[HSE06] WTa3C4 in Amm2: unit-cell volume = 216.5 Å³, number of atoms in the cell = 16, volume per atom = 13.53 Å³
[r²SCAN+rVV10] Rb2MgSiS4 in C2: unit-cell volume (16 atoms) = 447.7 Å³
[r²SCAN+U] monoclinic CaCu₃HfTc₃O₁₂ in P2₁/m, #11: unit-cell volume = 432.0 Å³, number of atoms in the cell = 40, volume per atom = 10.80 Å³
[r2SCAN] orthorhombic MoNiB in Pnma, #62: unit-cell volume (Z = 4) = 122.4 Å³
[HSE06] palmierite-type Ba₃V₂O₈: unit-cell volume (hexagonal axes) = 620.5 Å³, number of atoms in the cell = 39
[r2SCAN] cubic CoPtBe₂ in Fm3̄m, #225: unit-cell volume = 158.2 Å³, number of atoms in the cell = 16
[r2SCAN] orthorhombic Y₃CrSe₆ in Pnnm, #58: unit-cell volume (Z = 4) = 920.0 Å³, volume per atom = 23.00 Å³
[PET-OMat-S (machine-learned potential)] tetragonal Y₂Co₅Sb₂ in P4/mmm, #123: unit-cell volume (Z = 1) = 155.1 Å³
[r2SCAN] rhombohedral MgZnSeS in R3m, #160: unit-cell volume (hexagonal axes, 12 atoms) = 273.4 Å³, volume per atom = 22.78 Å³
[r2SCAN] tetragonal SrBaAs in I4/mmm, #139: unit-cell volume = 416.1 Å³, number of atoms in the cell = 12
[PET-OMat-S (machine-learned potential)] tetragonal CsRbCa₂Cl₆ in P4/mmm, #123: unit-cell volume (10 atoms) = 323.2 Å³
[PBE0+SOC] rhombohedral RbBaF₃ in R3c, #161: unit-cell volume (hexagonal axes, Z = 6) = 716.9 Å³
[r2SCAN] monoclinic Ce₂PuN₂Te₂ in C2/m, #12: unit-cell volume (Z = 2) = 338.5 Å³
[HSE06] tetragonal MoRh₂Cu in I4/mmm, #139: unit-cell volume = 107.7 Å³, number of formula units Z = 2
[r2SCAN] tetragonal CsZn₂SnP₃ in P4₂/mmc, #131: unit-cell volume = 342.0 Å³, number of formula units Z = 2
[HSE06] Hg2Zn5S7 in R3m: unit-cell volume (hexagonal axes, Z = 3) = 906.6 Å³, volume per atom = 21.59 Å³